[DFT-r2SCAN] RaCO3 (P63mc): volume of the conventional unit cell = 164.0 Å³, number of formula units Z = 2
[DFT-r2SCAN] Sr2NiPd4Ge3 (P-4m2, No. 115): volume of the conventional unit cell (Z = 1) = 192.4 Å³